Simulation summary

CsCu₃Zn₂Ti₂O₁₀Cl in P3̄m1, trigonal by r²SCAN => first-neighbor distance r(Ti–O) 1.73 Å, first-neighbor distance r(Cu–O) 1.84 Å, first-neighbor distance r(Zn–O) 1.89 Å, first-neighbor distance r(Cu–Cl) 3.18 Å, first-neighbor distance r(Cs–O) 3.67 Å
Cs₂RbBi₂Br₉ in P321, trigonal by r²SCAN with spin–orbit coupling => valence-band spin splitting 21 meV, conduction-band spin splitting 7 meV, linear spin-splitting coefficient of the conduction band 0.19 eV Å
hexagonal Sr(0001)/cubic Ar(111) junction by r²SCAN+rVV10 (remark: this method failed a lab check: work of separation) => work of separation 0.0700 J/m^2
Na3AsS4 in Pmn21 by PET-OMAD-S (machine-learned potential) => Debye temperature derived from elastic moduli 177.0 K
Cs2LiTlCl6 in Fm-3m by r²SCAN (remark: without LO-TO splitting) => ω_max(Γ) 264 cm-1
KPuSe₂ in R3̄m, rhombohedral by r²SCAN+rVV10 => net magnetic moment μ 1.25 μB/atom
YRh₄NiGa₂ in P4/mmm, tetragonal, Rh_Ni⁰, pure-element reservoirs, 32-atom supercell by r²SCAN+rVV10 (remark: doubtful: it includes the strain energy of another functional's geometry) => E_form 0.65 eV
Y₆PSe₂S₃ in C2/m, monoclinic by r²SCAN => stiffness matrix element C44 73.7 GPa, stiffness matrix element C55 73.0 GPa, stiffness matrix element C66 51.7 GPa, stiffness matrix element C15 -27.8 GPa, stiffness matrix element C25 27.4 GPa, stiffness matrix element C35 -1.0 GPa
CuAu₂ZnGa in P2₁/m, monoclinic by r²SCAN => Zn quadrupolar coupling constant CQ (absolute value) 4.76 MHz, maximum zinc nuclear quadrupole resonance (NQR) frequency 1.34 MHz, EFG Vzz (Ga) -2.66 ×10²¹ V/m², η of the EFG at Ga 0.84, Ga quadrupolar coupling constant CQ (absolute value) 11.0 MHz, maximum gallium nuclear quadrupole resonance (NQR) frequency 6.12 MHz
RbAsTe₂ in R3m, rhombohedral by GGA-PBEsol => minimum optical phonon frequency ω_min at the Γ point (imaginary modes negative) 58.77 cm-1
Ga₂SbP in R3m, rhombohedral by r²SCAN => density ρ 4.97 g cm⁻³, decomposition energy ΔEd (compound minus competing phases) 91 meV atom⁻¹, crystal binding energy relative to isolated atoms 3.19 eV per atom
InN in F-43m, N vacancy by HSE => transition level ε(0/+1) measured from the VBM 0.47 eV, transition level ε(0/+1) measured down from the CBM 0.00 eV
Ba4Sr3 in P6/mmm by r²SCAN => number of interstitial electrons per formula unit 0.05
kesterite Cu₂ZnGeTe₄, Gd_Cu, 2c site (0, 0.5, 0.25) by r²SCAN+rVV10 with HSE06 band edges (remark: further charges may be stable; 4f levels left out) => transition level ε(0/+2) measured from the VBM 0.12 eV, transition level ε(0/+2) measured down from the CBM 0.43 eV
Ca₆Bi₂ON in Fm3̄m, cubic by r²SCAN => N(EF) including spin-orbit coupling 0.23 per eV per atom
InGa₃As₂P₂ in Amm2, orthorhombic by GGA-PBEsol => minimum optical phonon frequency ω_min at the Γ point (imaginary modes negative) 46.77 cm-1, mean phonon thermal conductivity κph at a temperature of 300 K 22.66 W/(m·K), κl,avg (300 K, no isotope scattering) 22.95 W/(m·K)